Calculated properties

Crystal	Space group	Theory	Reflectance (450 nm) [%]	Reflectance (550 nm) [%]	Reflectance (633 nm) [%]	Reflectance (650 nm) [%]
rhombohedral Al2Au4MgSr	R-3m	r²SCAN	64	69	77	77
Sm-type Y	R-3m	r²SCAN	54	55	54	55